{"compound": "Sc3Ir6Si5", "space_group": "Pmmn", "method": "r²SCAN", "Sc 3d contribution to N(EF) in states per eV per Sc atom": 0.54, "Ir 5d contribution to N(EF) in states per eV per Ir atom": 0.28, "Si 3p contribution to N(EF) in states per eV per Si atom": 0.22}
{"compound": "ordered CdSe₀.₇₅S₀.₂₅", "space_group": "Pmn2₁, no. 31", "system": "(010) face", "method": "r²SCAN", "surface ionization potential [eV]": 5.96}
{"compound": "ScPd6Tl", "space_group": "P4/mmm", "method": "r²SCAN", "L*": 80, "CIE a*": 2, "b*": -4, "C* value in CIELAB color space": 5}
{"compound": "Na2Tl2OsO6", "space_group": "C2/m", "method": "r2SCAN shifted to the HSE06 gap", "refractive index n in the crystallographic c direction at λ = 589 nm": 0.75, "n (E ∥ b, λ = 589 nm)": 2.96, "refractive index n at 589 nm for polarisation normal to (100)": 2.74}
{"compound": "HgNiC₄N₄S₄", "space_group": "I-4, no. 82", "method": "GGA-PBEsol", "largest on-site spin moment [Bohr magnetons]": 1.421}
{"compound": "CaTi₂Pd₉", "space_group": "P4/mmm, no. 123", "method": "r²SCAN", "single-crystal elastic constant C11 [GPa]": 213, "single-crystal elastic constant C12 [GPa]": 133, "single-crystal elastic constant C13 [GPa]": 122, "single-crystal elastic constant C33 [GPa]": 214, "single-crystal elastic constant C44 [GPa]": 80.8, "single-crystal elastic constant C66 [GPa]": 96.6}
{"compound": "HfS₃", "space_group": "Cmcm, no. 63", "system": "hole-type charge carriers", "method": "r2SCAN + SOC", "remark": "The undoped crystal's own electrons and holes change the coefficient by 10 μV/K or more up to 10¹⁸ per cm³ at 900 K, and the second set's often at heavier doping and lower temperature too. Those values hang on the gap, and on giving electrons and holes the same relaxation time. r2SCAN usually makes a gap too narrow. HSE06 gives these bands a gap of 1.79 eV", "thermoelectric power at 900 K and a carrier density of 1e+18 cm⁻³ [uV/K]": 717, "thermoelectric power at 900 K and a carrier density of 1e+19 cm⁻³ [uV/K]": 544, "thermoelectric power at 900 K and a carrier density of 1e+20 cm⁻³ [uV/K]": 351, "thermoelectric power at 900 K and a carrier density of 1e+21 cm⁻³ [uV/K]": 180}
{"compound": "Mg₂Nb₂O₇", "space_group": "C2/m, no. 12", "method": "HSE", "calculated minimum direct band gap [eV]": 5.13}
{"compound": "BaSc₂Bi₂S", "space_group": "P4/mmm, no. 123", "method": "r2SCAN+rVV10", "main component Vzz of the EFG tensor at S [×10²¹ V/m²]": 2.71, "electric field gradient asymmetry η at the sulfur nucleus": 0.00, "modulus of the sulfur nuclear quadrupole coupling e²Qq/h [MHz]": 4.56, "max. NQR freq. (S) [MHz]": 2.28}
{"compound": "InTe", "space_group": "R-3m, no. 166", "system": "biaxially strained by -1.6% in the (0001) plane", "method": "PBEsol on HSE06 bands + SOC", "isotropically averaged electron mobility μe at 300 K [cm2/V·s]": 252.0, "μn (∥ strain plane, avg., 300 K) [cm2/V·s]": 213.4, "out-of-plane electron mobility at 300 K under in-plane strain [cm2/V·s]": 329.1, "300 K hole mobility μp, avg. over crystal directions [cm2/V·s]": 244.1, "300 K average hole mobility in the plane of the applied strain [cm2/V·s]": 97.77, "hole drift mobility perpendicular to the plane of strain (T = 300 K) [cm2/V·s]": 536.8, "experimental value": "unstrained InTe (I4/mcm): hole mobility 150 cm²/(V s)"}
{"compound": "Sr₆Sn₂O", "space_group": "P2₁/c, no. 14", "system": "neutral vacancy on the strontium sublattice (site 2 of 3), 36 atoms/cell", "method": "r²SCAN", "largest on-site spin moment [Bohr magnetons]": 0.024}
{"compound": "Ca₂Mg₂As₂O", "space_group": "I4/mmm, no. 139", "system": "(001) face", "method": "r²SCAN", "surface ionization potential [eV]": 3.28}
{"compound": "Ni5Sb2", "space_group": "C2/m", "method": "PBEsol+DMFT at 600 K with a fixed double counting", "relative DMFT spectral weight of the magnetic ions at the poorer gap edge (taken as 0 for no gap or a gap set by a wide band) [%]": 0.00}
{"compound": "Lu₃Al", "space_group": "Pm-3m, no. 221", "method": "GGA-PBEsol", "incompressibility [GPa]": 60}
{"compound": "YPd₂Si₂", "space_group": "I4/mmm, no. 139", "method": "r²SCAN", "root-mean-square displacement of Y along one axis at 298 K [angstrom]": 0.077, "root-mean-square displacement of Pd along one axis at 298 K [angstrom]": 0.079, "root-mean-square displacement of Si along one axis at 298 K [angstrom]": 0.076}
{"compound": "AcOAt", "space_group": "P4/nmm, no. 129", "method": "r2SCAN+rVV10", "electron density-of-states effective mass [m_e]": 0.30, "effective density of states in the conduction band at 300 K [cm⁻³]": 4.2e+18, "energy separation to the next conduction band [eV]": 0.03, "hole effective mass mp* [m_e]": 0.87, "DOS effective mass m*_DOS (holes) [m_e]": 2.5, "effective density of states at the valence band edge at 300 K [cm⁻³]": 9.6e+19}